compound & symmetry & method & 50 K vibrational entropy [J/(mol K)] & 100 K vibrational entropy [J/(mol K)] & 200 K vibrational entropy [J/(mol K)] & 298 K vibrational entropy [J/(mol K)] & 600 K vibrational entropy [J/(mol K)] & 1000 K vibrational entropy [J/(mol K)] \\
\hline
tetragonal AlCo$_2$Ta$_2$Sb & I$\bar{4}$2d, #122 & r2SCAN & 10.8 & 45.0 & 115.2 & 166.8 & 265.8 & 341.4 \\
monoclinic AgPO$_3$ & P2$_1$/c, #14 & r2SCAN & 19.0 & 44.5 & 85.0 & 116.5 & 185.0 & 243.0 \\
fluorite-type RaF$_2$ & - & r2SCAN & 13.5 & 37.5 & 77.7 & 105.0 & 155.4 & 193.5 \\
monoclinic CrSO$_4$·3H$_2$O & Cc, #9 & r²SCAN+U & 20 & 61 & 141 & 208 & 370 & 518 \\
tetragonal GaAgO$_2$ & I$\bar{4}$2d, #122 & r2SCAN & 19.6 & 44.0 & 83.2 & 112.8 & 174.4 & 223.6 \\
ZnSiSb2 & I-42d & r²SCAN+rVV10 & 20.4 & 53.2 & 104.4 & 139.6 & 206.8 & 256.8 \\
ZrAl3-type Pd$_3$Mg & - & r2SCAN & 14.0 & 48.0 & 102.4 & 139.2 & 206.8 & 257.6 \\
hexagonal Ta$_7$LaO$_{19}$ & P$\bar{6}$c2, #188 & r2SCAN & 46 & 140 & 351 & 532 & 932 & 1256 \\
SrPt(BO3)2 & R-3 & r2SCAN & 11 & 41 & 104 & 159 & 289 & 403 \\
tetragonal Pt$_2$BaS$_3$ & P4$_1$2$_1$2, #92 & r2SCAN & 33.6 & 81.0 & 153.0 & 204.6 & 303.6 & 378.6 \\
BaSm2PtO5 & P4/mbm & r2SCAN & 22.5 & 75.6 & 169.2 & 239.4 & 381.6 & 492.3 \\
monoclinic In$_2$Li$_2$SiS$_6$ & Cc, #9 & r2SCAN & 36 & 102 & 221 & 311 & 490 & 626 \\